Crystal	Space group	System	Theory	Zero-frequency dielectric constant ε(0) given to AMSET	Effective polar phonon energy [meV]
InLa3O6	Cmc21, orthorhombic	-	phonons at Γ and the response to a field (r2SCAN)	17.7	59
2H-gallium(III) arsenide	-	temperature: 300, bands: hse06, carriers: electrons, doping: 18	phonons at Γ and the response to a field (r2SCAN)	12.9	36